Calculated properties

We ran r2SCAN+rVV10 on Al (100) on an AcOCl (001) substrate and found that its shortest interatomic distance across the interface is 3.25 angstrom and its interface dipole barrier is 0.175 eV. We ran r2SCAN+rVV10 on trigonal GeO₂ (101̄1) on an Ar (100) substrate and found that its shortest interatomic distance across the interface is 3.26 angstrom. We ran r2SCAN+rVV10 on Ti₂AlC (0001) on a Ba₂HfS₄ (001) substrate and found that its shortest interatomic distance across the interface is 2.44 angstrom and its interface dipole barrier is 2.94 eV. We ran r2SCAN+rVV10 on trigonal SiO₂ (101̄1) on a CsCuO (100) substrate, coincidence cell 2 and found that its shortest interatomic distance across the interface is 1.59 angstrom. We ran r2SCAN+rVV10 on BiFeO₃ (112̄0) on a hexagonal Si₃N₄ (101̄0) substrate and found that its shortest interatomic distance across the interface is 1.63 angstrom. We ran r2SCAN+rVV10 on I41md NbP(001) on Ccce AuSn4(010) and found that its shortest interatomic distance across the interface is 2.79 angstrom. When Ta₃B₂ (100) on an AlInAs₂ (100) [zincblende (110)] substrate is calculated with r2SCAN+rVV10, the shortest interatomic distance across the interface is 2.14 angstrom and the interface dipole barrier is -0.24 eV. When P4/nmm CuMnAs(100) on Pnma CuSbS2(001) is calculated with r2SCAN+rVV10, the shortest interatomic distance across the interface is 2.29 angstrom and the interface dipole barrier is -0.662 eV.